Calculated properties

Task: estimate the DFT-r2SCAN result for Al2 Ba1 Pd3 (space group P6/mmm, no. 191).
Answer: cell volume V 115.9 Å³ and number of atoms in the cell 6

Task: estimate the DFT-PBE result for S5 Ta2 (space group Cmmm, no. 65).
Answer: cell volume V 346.7 Å³ and number of atoms in the cell 14